half-Heusler ScNiBi (F-43m) was studied in PET-OMAD-S (machine-learned potential), where its mean linear thermal expansion coefficient at 300 K equals 11.27 10⁻⁶/K, its mean Grüneisen parameter at 300 K equals 1.583, its heat capacity at constant pressure at 300 K equals 71.88 J/(mol K) and its entropy at 298.15 K equals 101.88 J/(mol K). Li7Cr2O6F3 (C2/m) was studied in harmonic phonons (r²SCAN+U, with PBEsol+U's Born charges), where its mean phonon frequency by r2SCAN+U equals 379 cm⁻¹, its top of the phonon spectrum by r2SCAN+U equals 747 cm⁻¹, its zero-point energy by r2SCAN+U equals 70.5 meV per atom and its harmonic heat capacity at 298 K by r2SCAN+U equals 338 J/(mol K). orthorhombic LuNiB4 (Cmmm, orthorhombic) was studied in PET-OMat, quasi-harmonic to first order, at constant pressure, on a structure that the potential relaxed and DFT didn't, where its heat capacity at constant pressure at 300 K by a learned potential equals 103.2 J/(mol K). Within DFT-PBEsol, rhombohedral ordered Mg0.5Zn0.5Se (R3m, rhombohedral) is found to have a lowest optical phonon at the zone centre (negative if imaginary) of 50.71 cm⁻¹, a mean electronic relative permittivity of 6.006, a mean linear thermal expansion coefficient at 300 K of 6.202 10⁻⁶/K, a mean Grüneisen parameter at 300 K of 0.644, a heat capacity at constant pressure at 300 K of 46.76 J/(mol K) and an entropy at 298.15 K of 69.32 J/(mol K). monoclinic CaNbO4H (P21, monoclinic) was studied in a learned potential, harmonic, at constant volume, on a structure that the potential relaxed and DFT didn't, where its harmonic heat capacity at 298 K by a learned potential equals 118.3 J/(mol K). Within a learned potential, harmonic, on a structure that the potential relaxed and DFT didn't, Ba2AuCdPb6 (Amm2) (element: Ba) is found to have a ratio of the lowest phonon gap's upper edge to its lower (1 if there is no gap) by a learned potential of 1.12, a zero-point energy by a learned potential of 12.6 meV per atom, a vibrational entropy at 298 K by a learned potential of 571 J/(mol K), a mean frequency of Ba's vibrations by a learned potential of 52 cm⁻¹ and a root-mean-square displacement of Ba along one axis at 298 K by a learned potential of 0.186 Å. Within DFT-PBEsol, cubic ordered Ba0.75Sr0.25F2 (Pm-3m, cubic) is found to have a mean electronic relative permittivity of 2.389, a mean linear thermal expansion coefficient at 300 K of 18.22 10⁻⁶/K, a mean Grüneisen parameter at 300 K of 1.700, a heat capacity at constant pressure at 300 K of 71.31 J/(mol K), an entropy at 298.15 K of 92.49 J/(mol K) and a long-wavelength refractive index (mean over directions) of 1.546. Within a learned potential, harmonic, at constant volume, on a structure that the potential relaxed and DFT didn't, monoclinic Na3YCu2Se4 (P21/m, monoclinic) is found to have a harmonic heat capacity at 298 K by a learned potential of 239 J/(mol K). MoP2 (C2/m) was studied in PBEsol, quasi-harmonic to first order, at constant pressure, with the electrons' part, if any, where its heat capacity at constant pressure at 300 K by PBEsol equals 64.5 J/(mol K). Within PET-OMAD-S (machine-learned potential), CsCl-type HfRu is found to have a mean linear thermal expansion coefficient at 300 K of 6.734 10⁻⁶/K, a mean Grüneisen parameter at 300 K of 1.659, a heat capacity at constant pressure at 300 K of 47.98 J/(mol K) and an entropy at 298.15 K of 68.00 J/(mol K). cubic ScRh2Sn (Fm-3m, cubic) was studied in PBEsol, harmonic, where its ratio of the lowest phonon gap's upper edge to its lower (1 if there is no gap) by PBEsol equals 1.24, its zero-point energy by PBEsol equals 29.2 meV per atom and its vibrational entropy at 298 K by PBEsol equals 137.2 J/(mol K). B2 ruthenium aluminide (RuAl) (Pm-3m, cubic) (element: Ru) was studied in PBEsol, harmonic, where its ratio of the lowest phonon gap's upper edge to its lower (1 if there is no gap) by PBEsol equals 1.32, its zero-point energy by PBEsol equals 44.3 meV per atom, its vibrational entropy at 298 K by PBEsol equals 50.2 J/(mol K), its mean frequency of Ru's vibrations by PBEsol equals 174 cm⁻¹, its mean force constant of Ru by PBEsol equals 205 N/m and its root-mean-square displacement of Ru along one axis at 0 K by PBEsol equals 0.033 Å. tetragonal LuIr2BeB (I4mm, tetragonal) was studied in PBEsol, quasi-harmonic to first order, at constant pressure, with the electrons' part, if any, where its heat capacity at constant pressure at 300 K by PBEsol equals 106.0 J/(mol K). Within PET-OMAD-S (machine-learned potential), rock-salt strontium selenide (SrSe) (Fm-3m, cubic) is found to have a mean linear thermal expansion coefficient at 300 K of 18.08 10⁻⁶/K, a mean Grüneisen parameter at 300 K of 1.674, a heat capacity at constant pressure at 300 K of 49.86 J/(mol K) and an entropy at 298.15 K of 82.28 J/(mol K). calcite-type AlBO3 (R-3c) was studied in r²SCAN, quasi-harmonic to first order, at constant pressure, with the electrons' part, if any, where its heat capacity at constant pressure at 300 K by r2SCAN equals 70.0 J/(mol K). Within DFT-PBEsol, trigonal SrCd2As2 (P-3m1, trigonal) is found to have a lowest optical phonon at the zone centre (negative if imaginary) of 60.10 cm⁻¹, a mean linear thermal expansion coefficient at 300 K of 14.80 10⁻⁶/K, a thermal expansion coefficient across the c axis at 300 K of 12.21 10⁻⁶/K, a thermal expansion coefficient along the c axis at 300 K of 19.99 10⁻⁶/K, a mean Grüneisen parameter at 300 K of 1.462 and a heat capacity at constant pressure at 300 K of 123.30 J/(mol K). rhombohedral Al7Se10 (R32, rhombohedral) was studied in a learned potential, harmonic, on a structure that the potential relaxed and DFT didn't, where its ratio of the lowest phonon gap's upper edge to its lower (1 if there is no gap) by a learned potential equals 1.06, its zero-point energy by a learned potential equals 40.1 meV per atom and its vibrational entropy at 298 K by a learned potential equals 525 J/(mol K). monoclinic GdGaWO6 (P21, monoclinic) was studied in PET-OMat, harmonic (on a structure that the potential relaxed and DFT didn't), where its ratio of the lowest phonon gap's upper edge to its lower (1 if there is no gap) by a learned potential equals 1.03, its zero-point energy by a learned potential equals 64.8 meV per atom, its vibrational entropy at 298 K by a learned potential equals 185.4 J/(mol K) and its harmonic heat capacity at 298 K by a learned potential equals 173.7 J/(mol K). orthorhombic lithium borohydride (LiBH4) (P212121, orthorhombic) was studied in a learned potential, harmonic, on a structure that the potential relaxed and DFT didn't, where its ratio of the lowest phonon gap's upper edge to its lower (1 if there is no gap) by a learned potential equals 1.03, its zero-point energy by a learned potential equals 189.6 meV per atom and its vibrational entropy at 298 K by a learned potential equals 70.2 J/(mol K). When LiBH4 (Pnma) is measured, the standard entropy is 75.8 J/(mol K). C14 MgIr2 was studied in a learned potential, quasi-harmonic to first order, at constant pressure, on a structure that the potential relaxed and DFT didn't, where its heat capacity at constant pressure at 300 K by a learned potential equals 71.7 J/(mol K). Within DFT-PBEsol, thallium indium disulfide-II (TlInS2) is found to have an entropy at 298.15 K of 163.96 J/(mol K). Within a learned potential, harmonic, at constant volume, on a structure that the potential relaxed and DFT didn't, cubic Ca3B3AsH12 (P-43m, cubic) is found to have a harmonic heat capacity at 298 K by a learned potential of 230 J/(mol K). Within a learned potential, quasi-harmonic to first order, at constant pressure, on a structure that the potential relaxed and DFT didn't, La2Cd17 (R-3m) is found to have a heat capacity at constant pressure at 300 K by a learned potential of 484 J/(mol K). trigonal Li2ThSb2 (P-3m1, trigonal) was studied in r²SCAN+rVV10, harmonic, at constant volume, where its harmonic heat capacity at 298 K by r2SCAN equals 115.5 J/(mol K).